Simulation summary

## tetragonal Ba₂₄Sn₇OsO₄₀ (space group #82), spin-restricted
r2SCAN meta-GGA results
ΔE_f: -2.5 eV/atom

## trigonal TiMoHfC₃ (space group #156)
HSE06 hybrid DFT results
ΔE_f: -0.1 eV/atom

## tetragonal Ba₃Cu₂ (space group #127)
r2SCAN meta-GGA results
ΔE_f: 0.1 eV/atom

## rhombohedral Sr₂HgI₄ (space group #166)
r2SCAN+rVV10 results
ΔE_f: -1.8 eV/atom

## Pd6Sn2Ge (space group P-62m)
r2SCAN meta-GGA results
ΔE_f: -0.5 eV/atom

## orthorhombic AgGe₂TeSe₂ (space group #36)
r2SCAN+rVV10 results
ΔE_f: -0.1 eV/atom

## orthorhombic GeSbTe (space group #52)
r2SCAN+rVV10 results
ΔE_f: 0.0 eV/atom

## MgCdHgZnTe4 (space group Pm)
WC results
remark: doubtful: it includes the strain energy of another functional's geometry
ΔE_f: -0.4 eV/atom